1. CdSiPAs (Cc, monoclinic): DFT-PBEsol cell volume V (16 atoms) 356.9 Å³
2. Rb2KTaNb2O9 (P3m1, trigonal): AM05 cell volume V 197.8 Å³, number of atoms in the cell 15
3. tetrahydroxydiboron (H4B2O4) (P2_1/c, monoclinic): hybrid DFT (HSE06) cell volume V 450.0 Å³, number of formula units Z 4
4. Pb4CdS3Se2 (I4/mmm, tetragonal): DFT-PBEsol cell volume V (20 atoms) 517.9 Å³
5. HfTa7WCu (P4/nmm, tetragonal): DFT (r2SCAN) cell volume V 350.4 Å³, number of formula units Z 2
6. Ta2Pb2CGe3 (Pmm2, orthorhombic): MACE-MPA-0 (machine-learned potential) cell volume V (8 atoms) 194.8 Å³, volume per atom 24.34 Å³
7. ordered Ga0.5Al0.5N (Pna2_1, orthorhombic): DFT (r2SCAN) cell volume V (16 atoms) 174.5 Å³
8. Cu(SeO2)2(AsF6)2 (C2): DFT (r2SCAN) cell volume V (84 atoms) 1206 Å³
9. LiCaGaF6 (P312, trigonal): DFT (r2SCAN) cell volume V 108.5 Å³, number of formula units Z 1
10. Cd4HgSe5 (R3m, rhombohedral): DFT (r2SCAN) cell volume V (hexagonal axes) 869.6 Å³, number of formula units Z 3, volume per atom 28.99 Å³
11. cubic zinc indium sulfide (Fd-3m, cubic): PET-MAD-S 1.6 (machine-learned potential) cell volume V 1202 Å³, number of formula units Z 8
12. Ni3N (P6322): DFT (r2SCAN) cell volume V 77.10 Å³, number of atoms in the cell 8